## monoclinic Cs2CuPuI6 (space group C2/m, monoclinic)
HSE06 results
computed least direct gap: 2.59 eV